Computed values

r2SCAN gives cubic Fe15Ir intermetallic (space group Pm-3m, cubic) a 1D u_rms(Fe) at 0 K of 0.039 angstrom and a 1D u_rms(Ir) at 0 K of 0.027 angstrom. r2SCAN gives tetragonal Rb2ScSi4O10F (space group I4/m, tetragonal) a 1D u_rms(Rb) at 0 K of 0.048 angstrom, a 1D u_rms(Sc) at 0 K of 0.040 angstrom, a 1D u_rms(Si) at 0 K of 0.041 angstrom, a 1D u_rms(O) at 0 K of 0.062 angstrom and a 1D u_rms(F) at 0 K of 0.069 angstrom. r2SCAN predicts that chalcopyrite CdSiP2 has a 1D u_rms(Cd) at 0 K of 0.044 angstrom, a 1D u_rms(Si) at 0 K of 0.048 angstrom and a 1D u_rms(P) at 0 K of 0.048 angstrom. r2SCAN predicts that tetragonal CuIn2PS2 (space group I-4m2, tetragonal) has a 1D u_rms(Cu) at 0 K of 0.056 angstrom, a 1D u_rms(In) at 0 K of 0.041 angstrom, a 1D u_rms(P) at 0 K of 0.049 angstrom and a 1D u_rms(S) at 0 K of 0.051 angstrom. r2SCAN+U predicts that monoclinic magnesium tungsten oxide Mg4W2O9 (space group C2/c, monoclinic) has a 1D u_rms(Mg) at 0 K of 0.050 angstrom, a 1D u_rms(W) at 0 K of 0.027 angstrom and a 1D u_rms(O) at 0 K of 0.053 angstrom. r2SCAN gives SmVO4 (space group I41/a) a 1D u_rms(Sm) at 0 K of 0.031 angstrom, a 1D u_rms(V) at 0 K of 0.037 angstrom and a 1D u_rms(O) at 0 K of 0.058 angstrom. r2SCAN gives monoclinic scandium nickel silicide Sc3NiSi3 (space group C2/m, monoclinic) a 1D u_rms(Sc) at 0 K of 0.044 angstrom, a 1D u_rms(Ni) at 0 K of 0.044 angstrom and a 1D u_rms(Si) at 0 K of 0.048 angstrom. r2SCAN+rVV10 gives cubic rubidium platinum chloride Rb2PtCl6 (space group Fm-3m, cubic) a 1D u_rms(Rb) at 0 K of 0.056 angstrom, a 1D u_rms(Pt) at 0 K of 0.034 angstrom and a 1D u_rms(Cl) at 0 K of 0.061 angstrom. r2SCAN gives rhombohedral scandium iridium oxide Sc3IrO6 (space group R-3, rhombohedral) a 1D u_rms(Sc) at 0 K of 0.040 angstrom, a 1D u_rms(Ir) at 0 K of 0.026 angstrom and a 1D u_rms(O) at 0 K of 0.053 angstrom. r2SCAN gives trigonal sodium copper manganese selenide NaCuMnSe2 (space group P3m1, trigonal) a 1D u_rms(Na) at 0 K of 0.074 angstrom, a 1D u_rms(Cu) at 0 K of 0.059 angstrom, a 1D u_rms(Mn) at 0 K of 0.051 angstrom and a 1D u_rms(Se) at 0 K of 0.045 angstrom. r2SCAN predicts that tetragonal indium sulfide In2S3 (space group I4_1/amd, tetragonal) has a 1D u_rms(In) at 0 K of 0.042 angstrom and a 1D u_rms(S) at 0 K of 0.052 angstrom. r2SCAN gives orthorhombic potassium copper fluoride K2CuF4 (space group Cmce, orthorhombic) a 1D u_rms(K) at 0 K of 0.062 angstrom, a 1D u_rms(Cu) at 0 K of 0.042 angstrom and a 1D u_rms(F) at 0 K of 0.072 angstrom.